YNiO3 (yttrium nickelate) (Pnma, orthorhombic) by r2SCAN+U (remark: has imaginary modes) → maximum imaginary frequency in the phonon spectrum (given as negative) -232 1/cm
As2 O8 Sr1 Zr1 (P-3m1, trigonal) by r2SCAN (remark: has imaginary modes) → maximum imaginary frequency in the phonon spectrum (given as negative) -89 1/cm, ω_max 1009 1/cm
Ag3BiF8 (P2) by r2SCAN (remark: has imaginary modes) → maximum imaginary frequency in the phonon spectrum (given as negative) -149 1/cm
Ag1 F8 Ga1 Sr2 (C2/m, monoclinic) by r2SCAN (remark: has imaginary modes) → maximum imaginary frequency in the phonon spectrum (given as negative) -75 1/cm, ω_max 545 1/cm, highest zone-center longitudinal optical phonon frequency 545 1/cm
Y2Si2O7 (P21/m) by r2SCAN (remark: has imaginary modes) → maximum imaginary frequency in the phonon spectrum (given as negative) -29 1/cm, ω_max 1114 1/cm, highest zone-center longitudinal optical phonon frequency 1114 1/cm
GaMoO4F (P4/nmm) by r2SCAN (remark: has imaginary modes) → maximum imaginary frequency in the phonon spectrum (given as negative) -81 1/cm, ω_max 1012 1/cm, highest zone-center longitudinal optical phonon frequency 1007 1/cm
HfMo2O8 (hafnium molybdate) (P-3m1, trigonal) by r2SCAN+rVV10 (remark: has imaginary modes) → maximum imaginary frequency in the phonon spectrum (given as negative) -20 1/cm, ω_max 1032 1/cm